Task: estimate the HSE06 hybrid DFT result for the Ge 3d5/2 core level of SrAl2Ge2 (P-3m1) (remark: The crystal has few states at the Fermi level, so the lifted electron may raise that level in the supercell, and the energy with it. In r2SCAN such crystals' lines lay up to 0.8 eV above those with the electron taken out).
Answer: XPS binding energy referenced to EF 28.34 eV

Q: What does r2SCAN meta-GGA give for the Se 3d core level of Ag3SbSe4 (I-42m, no. 121) (reference: 2H-NbSe2, in space group 194)?
A: The XPS binding energy referenced to EF is 53.95 eV, the core-level binding energy shift is 0.85 eV, the core-level shift in the initial-state approximation is 0.52 eV and the final-state part of the XPS binding energy shift is 0.33 eV.

Task: estimate the r2SCAN meta-GGA result for the N 1s core level of rock-salt VN (Fm-3m) (reference: TiN, in space group 225).
Answer: XPS binding energy referenced to EF 396.78 eV, core-level binding energy shift -0.39 eV, core-level shift in the initial-state approximation -0.14 eV and final-state part of the XPS binding energy shift -0.25 eV

Task: estimate the r2SCAN meta-GGA result for the Mo 3d core level of Mo5Ge3 (I4/mcm, no. 140) (reference: molybdenum, in space group 229).
Answer: XPS binding energy referenced to EF 227.75 eV, core-level binding energy shift -0.15 eV, core-level shift in the initial-state approximation 0.09 eV and final-state part of the XPS binding energy shift -0.23 eV

Task: estimate the r2SCAN meta-GGA result for the Mg 2p core level of La2MgNi2 (P4/mbm, no. 127) (reference: magnesium, in space group 194).
Answer: XPS binding energy referenced to EF 48.79 eV, core-level binding energy shift -0.71 eV, core-level shift in the initial-state approximation -0.70 eV and final-state part of the XPS binding energy shift -0.01 eV

Task: estimate the r2SCAN meta-GGA result for the Y 3d core level of Y3Rh4Ge13 (Pm-3n, no. 223) (reference: yttrium, in space group 194).
Answer: XPS binding energy referenced to EF 156.44 eV, core-level binding energy shift 0.64 eV, core-level shift in the initial-state approximation 0.32 eV and final-state part of the XPS binding energy shift 0.32 eV